Computed values

Within r2SCAN meta-GGA, SrPtAs (I41md) is found to have a unit cell volume (12 atoms) of 278.4 Å³.
PbCa2SrSe4 (P2/m, No. 10) was studied in r2SCAN meta-GGA, where its cell volume V (8 atoms) equals 225.9 Å³.
VReS3Se (P3m1, No. 156) was studied in PBE+D3(BJ), where its unit cell volume (Z = 1) equals 99.84 Å³ and its volume per atom equals 16.64 Å³.
Hg2CdSn2S5 (R3m) was studied in GGA-PBEsol, where its conventional cell volume (hexagonal axes) equals 644.5 Å³ and its number of formula units Z equals 3.